When 6H-silicon carbide (space group P6$_{3}$mc) (+2.4% (0001) biaxial strain, out-of-plane dimension fixed) is calculated with WC, the elastic strain energy is 21.23 meV atom⁻¹ and the mean in-plane stress σ$_{∥}$ (positive = tensile) is 13.10 GPa.
We ran r²SCAN with HSE06 band edges on vanadium replacing Ge in Ca$_{2}$GeSiN$_{4}$ (space group I$\bar{4}$) (μ$_{i}$ fixed by the host's decomposition phases) and found that its ΔH$_{f}$ (E$_{F}$ = E$_{VBM}$ + E$_{g}$/2) is 1.46 eV.
We ran r²SCAN+rVV10 shifted to the HSE06 gap on C16H8F2N2O2 (space group P21/c) and found that its refractive index in the long-wavelength limit is 2.15, its optical permittivity ε$_{opt}$ is 4.61, its optical birefringence (λ → ∞) is 0.476, its birefringence at 589 nm is 1.400 and its direct absorption onset at α = 1 μm⁻¹ is 1.56 eV.
When ZrCuGaAl (space group Pmmm) is calculated with r2SCAN, the ω$_{p}$ is 4.92 eV, the Fermi velocity v$_{F}$ (rms) is 6.72 ×10⁵ m/s, the ρλ is 14.7 ×10⁻¹⁶ Ω m², the minimum plasma frequency is 4.54 eV, the ω$_{p}$,max is 5.39 eV and the ρ$_{0λ}$ along the best axis is 11.4 ×10⁻¹⁶ Ω m².